We ran DFT (r2SCAN) on LiMn2RhPt2 (P4/mmm) and found that its conventional cell volume is 169.1 Å³ and its number of formula units Z is 2. We ran DFT (r2SCAN) on ScCo₅P₂ (Immm) and found that its unit cell volume (16 atoms) is 190.6 Å³. We ran hybrid DFT (HSE06) on Ca₃Cr₂Si₃O₁₂ (Ia-3d) and found that its cell volume V is 1728 Å³ and its number of atoms in the cell is 160. We ran DFT (PBE) on Sc₂Pd (I4/mcm) and found that its conventional cell volume is 251.4 Å³ and its number of atoms in the cell is 12. When PbWO3 (Pm-3m) is calculated with DFT (r2SCAN), the unit-cell volume is 64.04 Å³ and the number of formula units Z is 1. We ran DFT (r2SCAN) on B2 YZn (Pm-3m) and found that its volume of the conventional unit cell (Z = 1) is 45.27 Å³ and its volume per atom is 22.63 Å³. When PtAg₃ (C2/m) is calculated with DFT (LDA), the unit cell volume is 125.6 Å³ and the number of formula units Z is 2. We ran DFT (PBEsol) on AgMgSn (I4mm) and found that its cell volume V is 124.5 Å³ and its number of atoms in the cell is 6. When β-GaS is calculated with PBE+D3, the unit cell volume (Z = 4) is 175.5 Å³. We ran r²SCAN+rVV10 on C12H12CuN10O2 (P21/c) and found that its cell volume (Z = 2) is 707.4 Å³ and its volume per atom is 9.560 Å³. We ran DFT (PBEsol) on Sc5SeS5 (P-1) (remark: doubtful: it relaxed to a cell whose proportions differ from the given one's by over 8%) and found that its cell volume V is 207.8 Å³ and its number of formula units Z is 1. We ran DFT (PBEsol) on TiMoAl (P6₃/mmc) and found that its volume of the unit cell is 91.61 Å³ and its number of atoms in the cell is 6. When Ca₃BaO (Pm-3m) is calculated with DFT (r2SCAN), the cell volume is 153.3 Å³, the number of atoms in the cell is 5 and the volume per atom is 30.66 Å³. When GeSiCSn (Pmm2) is calculated with DFT (PBEsol), the cell volume is 71.24 Å³ and the number of atoms in the cell is 4. We ran DFT (PBE) on Ru (Fm-3m) and found that its volume of the conventional unit cell (4 atoms) is 55.30 Å³. We ran DFT (r2SCAN) on YZnSi (P6₃/mmc) and found that its conventional cell volume is 117.2 Å³ and its number of atoms in the cell is 6.